DFT results

Task: estimate the AM05 result for CaAuZn2Sn (I4mm).
Answer: cell volume V (Z = 2) 210.2 Å³

Q: What does PET-OMat-S (machine-learned potential) give for MgTlAsCl₆ (P312)?
A: The cell volume V (9 atoms) is 270.1 Å³.

Q: What does r2SCAN give for CdSc2O4 (Fd-3m)?
A: The unit-cell volume (56 atoms) is 727.4 Å³.

Q: What does r2SCAN give for V6WSi (Pm-3)?
A: The conventional cell volume (Z = 1) is 107.7 Å³.

Q: What does LDA give for MgBiSbF12 (P1)?
A: The unit cell volume is 182.1 Å³ and the number of formula units Z is 1.

Q: What does r2SCAN give for Ta₂Ti₅ (I4/mmm)?
A: The conventional cell volume is 243.9 Å³ and the number of formula units Z is 2.

Q: What does SevenNet-0 (machine-learned potential) give for LaYV₂O₆ (Pmn2₁)?
A: The unit cell volume is 244.8 Å³ and the number of atoms in the cell is 20.

Task: estimate the HSE06 result for NaLi₃Se₂ (P4̄m2).
Answer: volume of the unit cell 120.2 Å³, number of formula units Z 1 and volume per atom 20.03 Å³

Q: What does MACE-MPA-0 (machine-learned potential) give for PdAuSn₈ (C222)?
A: The cell volume V is 507.9 Å³, the number of atoms in the cell is 20 and the volume per atom is 25.39 Å³.

Q: What does r2SCAN+rVV10 give for GeSb4Se4 (P-3m1)?
A: The unit cell volume (9 atoms) is 244.4 Å³ and the volume per atom is 27.16 Å³.

Task: estimate the r2SCAN result for IrNi₅Cu₂Al₈ (Cmmm).
Answer: volume of the unit cell (Z = 2) 392.4 Å³

Q: What does r2SCAN+rVV10 give for Ba₂Zn₂Bi₂O (P6₃/mmc)?
A: The unit cell volume (14 atoms) is 382.5 Å³ and the volume per atom is 27.32 Å³.

Q: What does PBEsol give for Zr₃Ti₃GeSi₂ (P6̄2m)?
A: The unit cell volume is 155.9 Å³ and the number of formula units Z is 1.

Task: estimate the LDA result for half-Heusler LiMgP (F4̄3m).
Answer: unit cell volume (12 atoms) 207.0 Å³

Task: estimate the r2SCAN+rVV10 result for SrIBr (Pbcm).
Answer: conventional cell volume (Z = 4) 426.8 Å³ and volume per atom 35.57 Å³

Q: What does r2SCAN give for GeSi5 (P2/c)?
A: The conventional cell volume (Z = 2) is 246.4 Å³ and the volume per atom is 20.53 Å³.

Q: What does PBEsol give for CsAgRuBr₆ (P312)?
A: The unit-cell volume (9 atoms) is 322.7 Å³.

Task: estimate the r2SCAN+rVV10 result for Be₃SiPS₂Cl₃ (C222).
Answer: volume of the unit cell 727.6 Å³ and number of formula units Z 4

Q: What does r2SCAN+rVV10 give for perovskite RbMnF3 (Pm-3m)?
A: The unit-cell volume (5 atoms) is 74.75 Å³.

Q: What does r2SCAN+rVV10 give for K2Ba3Ag18 (P6/mmm)?
A: The unit cell volume (23 atoms) is 636.9 Å³.

Task: estimate the PET-OMAD-S (machine-learned potential) result for YAgIn5 (P4/mmm).
Answer: cell volume (Z = 1) 166.7 Å³

Task: estimate the r2SCAN+D3(BJ) result for AlSbSiSe (P3m1).
Answer: volume of the conventional unit cell 107.9 Å³ and number of atoms in the cell 4

Task: estimate the LDA result for Ni₂CoCuSn₄ (P3̄m1).
Answer: cell volume V 133.3 Å³ and number of formula units Z 1

Task: estimate the optPBE-vdW result for NbW₂C₂N (Amm2).
Answer: unit cell volume (Z = 2) 129.8 Å³ and volume per atom 10.82 Å³